Simulation summary

Ti3Mn2 (I4/mmm, no. 139), double counting: fixed, bands: r2scan, kelvin: 600
functional: r2SCAN+DMFT at 600 K with a fixed double counting, paramagnetic
paramagnet's gap by DMFT: 0.0 eV
mass enhancement by DMFT: 1.21
electronic heat capacity coefficient γ by DMFT, per formula unit: 15.0 mJ/(mol K²)
paramagnet's largest lasting local moment along one axis by DMFT: 0.20 μB
largest instantaneous local moment along one axis by DMFT: 1.75 μB

FeCo7 (Fm-3m, no. 225), +2% biaxial strain parallel to (001), zero out-of-plane strain
functional: PBEsol
energy relative to the unstrained cell: 12.80 meV/atom
mean in-plane stress, positive in tension: 9.516 GPa

Ba2MgPd4Ge3 (P-4m2, no. 115)
functional: r²SCAN
states at the Fermi level: 0.58 per eV per atom

beta-Ga2O3, Si-on-Ga substitution paired with a Zr-on-Ga substitution
functional: r²SCAN
lowest energy found relative to the nearest pair (charge +2, 4.47 Å apart): 0.02 eV